Simulation summary

Crystal & Symmetry & Theory & Result \\
\hline
LaIrGa$_{2}$Al$_{4}$ & P4/mmm & r2SCAN meta-GGA & interband contribution to ε$_{2}$ at 0.5 eV 73; interband contribution to ε$_{2}$ at 0.75 eV 48; interband contribution to ε$_{2}$ at 1 eV 35; interband contribution to ε$_{2}$ at 1.25 eV 24; interband contribution to ε$_{2}$ at 1.5 eV 18; interband contribution to ε$_{2}$ at 2 eV 16 \\
YMo$_{2}$Ge$_{2}$C & P4/mmm & r2SCAN meta-GGA & interband contribution to ε$_{2}$ at 3 eV 17; interband contribution to ε$_{2}$ at 5 eV 11 \\
MgFe$_{3}$Rh$_{4}$ & Pmmm & r2SCAN meta-GGA & interband contribution to ε$_{2}$ at 3 eV 20; interband contribution to ε$_{2}$ at 5 eV 5.7 \\
Ba2In5Ga3 & P-4m2 & r2SCAN meta-GGA & interband contribution to ε$_{2}$ at 3 eV 15; interband contribution to ε$_{2}$ at 5 eV 4.4 \\
Ca$_{3}$NiZn & C2/m & r2SCAN meta-GGA & interband contribution to ε$_{2}$ at 0.5 eV 68; interband contribution to ε$_{2}$ at 0.75 eV 33; interband contribution to ε$_{2}$ at 1 eV 32; interband contribution to ε$_{2}$ at 1.25 eV 26; interband contribution to ε$_{2}$ at 1.5 eV 17; interband contribution to ε$_{2}$ at 2 eV 10 \\
LaMgAu4Al2 & R-3m & r2SCAN meta-GGA & interband contribution to ε$_{2}$ at 0.5 eV 80; interband contribution to ε$_{2}$ at 0.75 eV 61; interband contribution to ε$_{2}$ at 1 eV 46; interband contribution to ε$_{2}$ at 1.25 eV 30; interband contribution to ε$_{2}$ at 1.5 eV 18; interband contribution to ε$_{2}$ at 2 eV 14 \\
TiTa5Ru6 & Immm & r2SCAN meta-GGA & interband contribution to ε$_{2}$ at 0.5 eV 52; interband contribution to ε$_{2}$ at 0.75 eV 39; interband contribution to ε$_{2}$ at 1 eV 37; interband contribution to ε$_{2}$ at 1.25 eV 35; interband contribution to ε$_{2}$ at 1.5 eV 31; interband contribution to ε$_{2}$ at 2 eV 27 \\
YNi2P2 & P4/nmm & r2SCAN meta-GGA & interband contribution to ε$_{2}$ at 0.5 eV 40; interband contribution to ε$_{2}$ at 0.75 eV 44; interband contribution to ε$_{2}$ at 1 eV 41; interband contribution to ε$_{2}$ at 1.25 eV 22; interband contribution to ε$_{2}$ at 1.5 eV 16; interband contribution to ε$_{2}$ at 2 eV 17 \\
Pt3Cu3Zn2 & Pmmm & r2SCAN meta-GGA & interband contribution to ε$_{2}$ at 0.5 eV 44; interband contribution to ε$_{2}$ at 0.75 eV 31; interband contribution to ε$_{2}$ at 1 eV 32; interband contribution to ε$_{2}$ at 1.25 eV 31; interband contribution to ε$_{2}$ at 1.5 eV 24; interband contribution to ε$_{2}$ at 2 eV 17 \\
NiRhB & F$\bar{4}$3m & r2SCAN meta-GGA & interband contribution to ε$_{2}$ at 3 eV 9.6; interband contribution to ε$_{2}$ at 5 eV 10 \\
Cr$_{3}$Mn & P4/mmm & r2SCAN meta-GGA & interband contribution to ε$_{2}$ at 3 eV 19; interband contribution to ε$_{2}$ at 5 eV 11 \\
SbAs$_{2}$ & C2/m & r2SCAN+rVV10 & interband contribution to ε$_{2}$ at 0.5 eV 60; interband contribution to ε$_{2}$ at 0.75 eV 41; interband contribution to ε$_{2}$ at 1 eV 33; interband contribution to ε$_{2}$ at 1.25 eV 33; interband contribution to ε$_{2}$ at 1.5 eV 32; interband contribution to ε$_{2}$ at 2 eV 28 \\